DFT results

At the r²SCAN level, YFe$_{2}$Ga$_{2}$C [P4/mmm] (+3% (001) biaxial strain, out-of-plane dimension fixed) shows an average DOS within approximately ±0.2 eV of the Fermi level of 0.585 states/eV per atom, a ΔE vs. the undeformed cell of 32.67 meV atom⁻¹ and a mean in-plane normal stress in the tension-positive convention of 11.97 GPa.

At the HSE06 level, Ni3Sn-type La$_{3}$Al shows an average DOS within approximately ±0.2 eV of the Fermi level of 0.957 states/eV per atom.

At the GGA-PBEsol level, Ti$_{5}$Al$_{2}$ [C2/m] (at a pressure of 6 GPa) shows an average DOS within approximately ±0.2 eV of the Fermi level of 1.004 states/eV per atom.

According to r²SCAN, SrCuSe2 [Cmcm] (-1.2% biaxial strain in the (001) plane) has an average DOS within approximately ±0.2 eV of the Fermi level of 0.133 states/eV per atom, a ΔE vs. the undeformed cell of 2.373 meV atom⁻¹ and a mean in-plane normal stress in the tension-positive convention of -1.181 GPa.

According to HSE06, the (10$\bar{1}$0) surface plane of Mg$_{3}$La$_{3}$Ir$_{2}$Au [P$\bar{6}$2m] (slab thickness = 6.5 Å) has an average DOS within approximately ±0.2 eV of the Fermi level of 0.561 states/eV per atom.

According to GGA-PBEsol, AuMg$_{2}$GaO$_{4}$ [I$\bar{4}$2m] has an average DOS within approximately ±0.2 eV of the Fermi level of 0.159 states/eV per atom.

According to GGA-PBEsol, V$_{3}$B$_{4}$ [Immm] (strained +4.5% in shear between [001] and [010]) has an average DOS within approximately ±0.2 eV of the Fermi level of 0.408 states/eV per atom, a ΔE vs. the undeformed cell of 12.72 meV atom⁻¹ and a τ of 10.80 GPa.

According to rMS-RPBEl, Hf$_{2}$ZrGa$_{3}$ [Cmmm] (+1.5% isotropic strain within the (001) plane) has an average DOS within approximately ±0.2 eV of the Fermi level of 0.695 states/eV per atom, a ΔE vs. the undeformed cell of 4.919 meV atom⁻¹ and a mean in-plane normal stress in the tension-positive convention of 2.928 GPa.

According to vdW-DF-cx, Zr$_{4}$Cu [C2/m] (cell parameters taken from Zr$_{4}$Ag) has an average DOS within approximately ±0.2 eV of the Fermi level of 1.174 states/eV per atom.

At the HSE06 level, Nb$_{2}$AlN [R$\bar{3}$m] shows an average DOS within approximately ±0.2 eV of the Fermi level of 0.511 states/eV per atom, a mean Fermi velocity ⟨v$_{F}$⟩ of 3.463 10⁵ m/s, a C11 of 309.4 GPa, a C12 of 164.3 GPa, a C13 of 127.0 GPa and a C33 of 376.4 GPa.

At the GGA-PBEsol level, Ca5Au4Mg [P4/mmm] (-2.4% uniaxial strain along [001]) (remark: doubtful) shows an average DOS within approximately ±0.2 eV of the Fermi level of 0.656 states/eV per atom and a ΔE vs. the undeformed cell of 1.764 meV atom⁻¹.

According to LDA, NbRh$_{3}$ [Pm$\bar{3}$m] (-1% isotropic strain within the (111) plane) has an average DOS within approximately ±0.2 eV of the Fermi level of 0.558 states/eV per atom and a mean Fermi velocity ⟨v$_{F}$⟩ of 5.299 10⁵ m/s.